Calculated properties

| Crystal | Symmetry | Functional | ΔV/V (AFQMC − DFT) [%] |
|---|---|---|---|
| Al2Te3 | Cc | AFQMC on the volume (against r2SCAN) | -2.8 |